SevenNet-l3i5+D3(BJ) (machine-learned potential) run on MgZn₂CdO₄ (Pm, no. 6) finished: bulk modulus = 121 GPa